Crystal & Symmetry & Theory & Remark & Result \\
\hline
monoclinic Ge1 O6 Si1 Sn2 & C2/m & MACE-MPA-0+D3(BJ) (machine-learned potential) & - & unit cell volume 255.9 Å³; number of formula units Z 2 \\
hexagonal Ag1 Ge1 Sc1 & P-62m & r²SCAN & - & unit-cell volume 165.6 Å³; number of formula units Z 3 \\
ZrMoCr2C2 & P4mm & GGA-PBEsol & - & unit-cell volume (6 atoms) 69.30 Å³ \\
orthorhombic Ag5 Al1 Pd3 & Imm2 & r²SCAN & - & unit cell volume 289.8 Å³; number of atoms in the cell 18 \\
orthorhombic Cu2 Li1 Na1 Se2 & Immm & MACE-MPA-0 (machine-learned potential) & - & unit-cell volume 621.8 Å³; number of formula units Z 4 \\
Ba3IrAu & P21/m & optB86b-vdW & - & unit-cell volume 347.2 Å³; number of formula units Z 2 \\
tetragonal Cd1 Ga1 Sn2 & P4/mmm & PET-MAD-S 1.6 (machine-learned potential) & - & cell volume (Z = 1) 94.93 Å³; volume per atom 23.73 Å³ \\
rock-salt CsF & Fm-3m & GGA-PBEsol & - & unit cell volume 210.0 Å³; number of atoms in the cell 8 \\
tetragonal Ag1 Ga1 Mg2 S4 & I-42m & r²SCAN & - & unit cell volume (Z = 2) 353.8 Å³ \\
tetragonal Mn1 O4 Sr2 & I4/mmm & MACE-MPA-0 (machine-learned potential) & - & volume of the unit cell 190.1 Å³; number of atoms in the cell 14; volume per atom 13.58 Å³ \\
orthorhombic Li2 Pd5 Si1 & Cmcm & r²SCAN & - & volume of the unit cell (32 atoms) 444.2 Å³ \\
triclinic Ag3 Cu3 P2 S8 & P1 & GGA-PBEsol & - & conventional cell volume 297.2 Å³; number of formula units Z 1 \\
TmNi4In & F-43m & r²SCAN & - & unit cell volume (24 atoms) 333.1 Å³ \\
tetragonal Au3 Sb1 Se4 & I-42m & vdW-DF2 & - & unit-cell volume (Z = 2) 496.6 Å³; volume per atom 31.04 Å³ \\
cubic Rh1 S1 Sb1 & P2$_1$3 & MACE-MPA-0 (machine-learned potential) & - & unit-cell volume 226.3 Å³; number of formula units Z 4; volume per atom 18.85 Å³ \\
orthorhombic Hf3 K1 O2 & Immm & SevenNet-0 (machine-learned potential) & doubtful: it relaxed to a cell whose proportions differ from the given one's by over 8% & volume of the conventional unit cell 393.1 Å³; number of atoms in the cell 24 \\
trigonal Eu1 O6 Sb1 Ti1 & P312 & r²SCAN & - & unit cell volume 116.2 Å³; number of atoms in the cell 9 \\
B1 cadmium monoxide & - & PET-OMAD-S (machine-learned potential) & - & unit-cell volume (8 atoms) 103.7 Å³; volume per atom 12.96 Å³ \\
rhombohedral germanium(II) telluride & - & LDA & - & volume of the conventional unit cell (hexagonal axes, Z = 3) 154.5 Å³ \\
tetragonal Ge1 Ta2 & I4/mcm & LDA & - & unit cell volume 194.0 Å³; number of atoms in the cell 12 \\
tetragonal Ag2 Au1 Mg3 & P4/mmm & SevenNet-0 (machine-learned potential) & - & volume of the unit cell 110.9 Å³; number of formula units Z 1 \\
Hf2Ni3Si & P63/mmc & GGA-PBE & - & cell volume V (12 atoms) 166.9 Å³; volume per atom 13.91 Å³ \\
tetragonal magnesium difluoride & - & PET-OMat-S (machine-learned potential) & - & unit cell volume 68.15 Å³; number of formula units Z 2 \\
ZnLa2O4 & I4/mmm & GGA-PBEsol & - & unit-cell volume 190.0 Å³; number of atoms in the cell 14 \\
hexagonal Ba1 Bi1 Li1 & P6$_3$/mmc & r²SCAN+rVV10 & - & cell volume (6 atoms) 198.1 Å³; volume per atom 33.02 Å³ \\
monoclinic Bi1 Cd1 P1 & C2 & r²SCAN+rVV10 & - & unit cell volume (12 atoms) 327.0 Å³; volume per atom 27.25 Å³ \\
Ag16PtSn7Se16S8 & Pm & r²SCAN+rVV10 & - & conventional cell volume (Z = 1) 1216 Å³ \\
Tb2Ru3Ge5 & Ibam & r²SCAN & - & cell volume V (40 atoms) 701.6 Å³ \\
orthorhombic F18 Ga3 K4 Li3 Tl2 & Immm & r²SCAN & - & unit cell volume (Z = 2) 775.2 Å³ \\
cubic Bi1 La3 N1 & Pm-3m & r²SCAN+rVV10 & - & unit-cell volume (Z = 1) 132.1 Å³ \\
tetragonal Fe4 Nb2 Sn1 Ti1 & P4/mmm & r²SCAN & - & conventional cell volume 118.6 Å³; number of atoms in the cell 8 \\
wurtzite lithium fluoride & - & GGA-PBE & - & cell volume V 42.78 Å³; number of atoms in the cell 4 \\